compound  symmetry  theory  remark  result
RbNaNiF4  I4mm  SevenNet-0 (machine-learned potential)  -  unit cell volume (Z = 2) 226.3 Å³; volume per atom 16.16 Å³
CuAc4HgGe2  R-3m  GGA-PBEsol  -  unit cell volume (hexagonal axes, Z = 3) 681.2 Å³
AgCrZrS4  P2/m  r²SCAN  -  unit cell volume 285.6 Å³; number of atoms in the cell 14; volume per atom 20.40 Å³
Ca2AgTaO6  P21/m  r²SCAN  -  unit cell volume (Z = 2) 257.6 Å³
Pb2SnTiO6  R3m  r²SCAN  -  unit cell volume (hexagonal axes, Z = 3) 392.8 Å³
Cs2TaBrCl3I2  Fmm2  r2SCAN+SOC  -  unit cell volume 1328 Å³; number of atoms in the cell 36
InCuFe2S4  I-42m  MACE-MPA-0 (machine-learned potential)  -  unit cell volume (Z = 2) 323.8 Å³; volume per atom 20.24 Å³
CaMgSi3  Pmn21  r²SCAN  -  unit cell volume (10 atoms) 225.5 Å³
Te  P4/mmm  PET-MAD-S 1.6 (machine-learned potential)  -  unit cell volume (1 atom) 32.44 Å³; volume per atom 32.44 Å³
CdAl4TcS8  R3m  r2SCAN+rVV10  -  unit cell volume (hexagonal axes, Z = 3) 778.3 Å³; volume per atom 18.53 Å³
Si3As4  Fd-3m  GGA-PBEsol  -  unit cell volume 1101 Å³; number of formula units Z 8
BaZrSe3  Pnma  r2SCAN+rVV10  -  unit cell volume 562.4 Å³; number of formula units Z 4
Tb2Ni2In  Cmmm  r²SCAN  -  unit cell volume (10 atoms) 203.0 Å³
Pb3ZrNb2O9  Cmmm  SevenNet-0 (machine-learned potential)  -  unit cell volume 427.5 Å³; number of formula units Z 2; volume per atom 14.25 Å³
Pd4Mn5  Immm  r²SCAN  not the ground state; doubtful: it relaxed to a cell whose proportions differ from the given one's by over 8%  unit cell volume (18 atoms) 273.2 Å³; volume per atom 15.18 Å³
FeCo2  P-3m1  PET-OMat-S (machine-learned potential)  -  unit cell volume (6 atoms) 67.68 Å³
antifluorite K2Se  Fm-3m  DFT-LDA  -  unit cell volume 414.0 Å³; number of atoms in the cell 12
ZnTeSeO5  Cc  r2SCAN+rVV10  -  unit cell volume 433.0 Å³; number of formula units Z 4
Sc4SbTe3  Cmmm  r2SCAN+rVV10  -  unit cell volume (Z = 2) 404.6 Å³
V2FeB2  P4/mbm  r²SCAN  -  unit cell volume 93.70 Å³; number of atoms in the cell 10
TiSSe  P3m1  PBE+D3(BJ)  -  unit cell volume 58.11 Å³; number of atoms in the cell 3; volume per atom 19.37 Å³
ZrSSe  P3m1  rev-vdW-DF2  -  unit cell volume 71.61 Å³; number of formula units Z 1
CsAg3S2  C2/m  r²SCAN  -  unit cell volume (24 atoms) 586.8 Å³; volume per atom 24.45 Å³
K2Na(NO3)3  P31  r2SCANh  -  unit cell volume (Z = 3) 634.9 Å³